First-principles data

Q: What does r²SCAN give for Li₂MgHg₄Cd (space group R3̄m, No. 166)?
A: The width of hyperbolic range is 0.00 eV and the mean interband ε2 from 800 to 2500 nm is 44.

Task: estimate the r²SCAN result for La₂Zn₃In₅ (space group Ibam, No. 72).
Answer: width of hyperbolic range 0.00 eV and mean interband ε2 from 800 to 2500 nm 39